{"formula": "Sc6Zr2N", "sg": "C2/c", "case": "(010) surface", "xc": "r2SCAN", "H2O adsorption energy ΔE_ads in the molecular state from r2SCAN [eV]": -0.98}